IrNb4S8 [P63/mmc]; DFT-r2SCAN; mean net atomic charge of Ir from Bader analysis 0.55 e; mean net atomic charge of Nb from Bader analysis 1.56 e; mean net atomic charge of S from Bader analysis -0.85 e
Ca3MgCdSb2Te2 [R3m]; G0W0 with spin-orbit coupling; computed band gap 1.82 eV
Ba2Fe(BO3)2 [P-1, triclinic], calculated at 300 K; r²SCAN+U; force from third-order IFCs as % of that from second-order IFCs at classical thermal displacements 15; percentage share of four-phonon interactions in the scattering of heat-conducting phonons 14; percentage of lattice thermal conductivity from wave-like tunnelling 12
zinc diazide (Zn(N3)2) [P2_1/c, monoclinic], N vacancy (V_N), 4e (0.41, 0.57, 0.82), μ_i from equilibrium with the host's decomposition phases; r²SCAN+rVV10 with HSE06 band edges; formation energy ΔE_f with the Fermi level at the center of the bandgap -0.54 eV